Computed values

r2SCAN meta-GGA run on Cu₂BiScSe₄ (space group Pmm2, #25) finished: energy difference ΔE with respect to the I4̄2m ordered configuration = 0.294 meV/atom
r2SCAN meta-GGA run on Ba3WO6 (space group P-1) finished: electron effective mass for density of states calculations = 1.4 mₑ, conduction band effective density of states N_c at 300 K = 4.2e+19 cm⁻³, splitting between the lowest and second-lowest conduction bands = 0.12 eV, hole mass = 4.5 mₑ, effective hole mass for density of states calculations = 7.6 mₑ, effective density of states in the valence band at 300 K = 5.2e+20 cm⁻³
r2SCAN meta-GGA run on Sr₂Pd₂Cu (space group Immm, #71) finished: bulk modulus = 60 GPa
r2SCAN + SOC run on CaP7 (space group P21/c) (remark: The undoped crystal's own electrons and holes change the coefficient by 10 μV/K or more up to 10¹⁸ per cm³ at 900 K, and the second set's often at heavier doping and lower temperature too. Those values hang on the gap, and on giving electrons and holes the same relaxation time. r2SCAN usually makes a gap too narrow. HSE06 gives these bands a gap of 1.62 eV) finished: σ/τ (undoped, 600 K) = 7.3e-05 ×10¹⁸ per Ω m s, σ/τ (undoped, 900 K) = 0.0058 ×10¹⁸ per Ω m s
r2SCAN meta-GGA run on Li₃Ba₂NbN₄(111̄) surface (space group C2/c, #15) (remark: perhaps lowered by a distortion) finished: γ_surf = 0.79 J/m^2
r2SCAN+rVV10 run on W(110) (Im3̄m) on top of tetragonal MgAs₄(100) (remark: this method failed a lab check: work of separation) finished: ideal work of separation (W_sep) = 2.54 J/m^2
HSE06 + SOC run on BaB₂Se₆ (space group Cmce, #64), electron carriers finished: (S²σ/τ)_max at T = 300 K = 13 ×10¹⁰ W/(m K² s), (S²σ/τ)_max at T = 600 K = 27 ×10¹⁰ W/(m K² s), (S²σ/τ)_max at T = 900 K = 35 ×10¹⁰ W/(m K² s)
r2SCAN meta-GGA run on SrGd₂HfO₆(110) surface (space group Cmc2₁, #36) finished: γ_surf = 0.71 J/m^2
derived from AMSET without the carriers' screening of phonons (r2SCAN's bands fitted to HSE06's, with spin-orbit coupling), and from the phonons' Boltzmann equation (r2SCAN+rVV10) run on CuAsTeSe (space group Pnma, #62), temperature: 300 finished: peak p-type ZT at 600 K with the lattice thermal conductivity scaled from 300 K = 1.01
r2SCAN meta-GGA run on V2CAs (space group P63/mmc) finished: volumetric mass density = 6.66 g/cm³, E_compound − E_competing phases = 12 meV/atom, cohesive energy per atom = 5.58 eV per atom, density of states at the Fermi energy = 0.59 per eV per atom [expt.: density = 6.63 g/cm³ (theoretical density from lattice parameters)]
r2SCAN meta-GGA run on Hf₂Pd₂Au (space group Cmcm, #63) finished: d_NN(Hf–Pd) = 2.74 angstrom, d_NN(Hf–Au) = 2.87 angstrom
r2SCAN+rVV10 run on tetragonal HgCdTe₂(001) [zincblende (100)] on top of tetragonal BiOBr(001) finished: ideal work of separation (W_sep) = 0.21 J/m^2, shortest nearest-neighbor distance across the interface = 3.56 angstrom
r2SCAN+rVV10 run on cubic Nb₃Al₂C(100) on top of cubic In₂O₃(100) finished: shortest nearest-neighbor distance across the interface = 1.79 angstrom
r2SCAN+U and HSE06 run on AgFeF₅ (space group C2/c, #15) finished: total (electronic + ionic) dielectric constant = 7.3
r2SCAN meta-GGA run on BaTiRuP₂ (space group I4̄m2, #119) finished: ħω_p = 3.62 eV, root mean square (RMS) electron velocity on the Fermi surface = 4.55 ×10⁵ m/s, product of resistivity and mean free path = 17.8 ×10⁻¹⁶ Ω m², smallest intraband plasma frequency = 1.78 eV, ħω_p (max) = 4.25 eV, product of bulk resistivity and mean free path (ρ_0λ) along the optimal axis = 13.0 ×10⁻¹⁶ Ω m²
RS-DDH run on K₃CaHP₂O₈ (space group C2/m, #12), N substitutional on P (N_{P}), sublattice concentration 1/8 finished: theoretical largest energy gap near the Fermi level = 8.831 eV, theoretical highest occupied to lowest unoccupied eigenvalue gap = 8.831 eV
r2SCAN+rVV10 run on CsErZnTe₃ (space group Cmcm, #63) finished: rms vibrational amplitude of Zn in the a direction at 298 K = 0.128 angstrom, rms vibrational amplitude of Zn in the b direction at 298 K = 0.146 angstrom, root-mean-square displacement of zinc along the c axis at 298 K = 0.117 angstrom, rms vibrational amplitude of Te in the a direction at 298 K = 0.110 angstrom, rms vibrational amplitude of Te in the b direction at 298 K = 0.121 angstrom, root-mean-square displacement of tellurium along the c axis at 298 K = 0.110 angstrom
r2SCAN + SOC run on ordered Hf₀.₅Ti₀.₅O₂ (space group I4₁md, #109), hole transport finished: Seebeck coefficient at 300 K and a carrier concentration of 1e+18 cm⁻³ = 589 uV/K, Seebeck coefficient at 300 K and a carrier concentration of 1e+19 cm⁻³ = 391 uV/K, Seebeck coefficient at 300 K and a carrier concentration of 1e+20 cm⁻³ = 200 uV/K, Seebeck coefficient at 300 K and a carrier concentration of 1e+21 cm⁻³ = 60 uV/K
HSE06 + SOC run on Bi2Te3 (space group C2/m), holes finished: (S²σ/τ)_max at T = 300 K = 13 ×10¹⁰ W/(m K² s), (S²σ/τ)_max at T = 600 K = 31 ×10¹⁰ W/(m K² s), (S²σ/τ)_max at T = 900 K = 44 ×10¹⁰ W/(m K² s)
r2SCAN meta-GGA run on chalcopyrite zinc germanium nitride finished: mean linear expansion coefficient α at 100 K = 1.1 ×10⁻⁶ K⁻¹, mean linear expansion coefficient α at 200 K = 3.0 ×10⁻⁶ K⁻¹, mean linear expansion coefficient α at 300 K = 4.4 ×10⁻⁶ K⁻¹, mean linear expansion coefficient α at 400 K = 5.3 ×10⁻⁶ K⁻¹, mean linear expansion coefficient α at 500 K = 5.8 ×10⁻⁶ K⁻¹, mean linear expansion coefficient α at 700 K = 6.3 ×10⁻⁶ K⁻¹
r2SCAN+U run on Ba₂FeInO₅ (space group Imma, #74) finished: theoretical minimum direct energy gap = 2.32 eV
HSE06 hybrid DFT run on Ca₂CuF₈(010) surface (space group C2/m, #12), terminated by 2 F, with Ca₂CuF₄ beneath, from the bulk band edges finished: E_vac − E_VBM = 9.94 eV
r2SCAN+rVV10 run on RbIrCl₆ (space group R3̄m, #166) finished: largest spin magnetic moment in an atom-centered sphere = 0.83 μB
HSE06 hybrid DFT run on KSrVO₄ (potassium strontium vanadate) (space group Pnma, #62) finished: theoretical minimum direct energy gap = 5.52 eV